Within DFT-r2SCAN, Na2CdSiSe4 in No. 31 is found to have a total magnetic moment per formula unit of 0.00 μB.